Computed values

crystal, symmetry, functional, result
gallium phosphate, I-4, r2SCAN, unit cell volume (Z = 2) 178.4 Å³; volume per atom 14.87 Å³
MgNb2S6, C2/m, r2SCAN, unit cell volume (18 atoms) 467.5 Å³
WPt, R-3m, PBEsol, "conventional cell volume (hexagonal axes, 6 atoms) 91.28 Å³"
CsV7O16, P-4, r2SCAN, volume of the conventional unit cell 337.0 Å³; number of formula units Z 1
In6GaSbAs6, R3m, PBEsol, cell volume V (hexagonal axes) 1188 Å³; number of atoms in the cell 42
KPr2AgS4, Cmcm, r²SCAN+rVV10, cell volume V 827.2 Å³; number of formula units Z 4; volume per atom 25.85 Å³
Al2PbZrO6, R3, PBEsol, cell volume (hexagonal axes) 322.4 Å³; number of atoms in the cell 30
double perovskite Cs2NaBiF6, -, PBEsol, volume of the conventional unit cell 764.8 Å³; number of atoms in the cell 40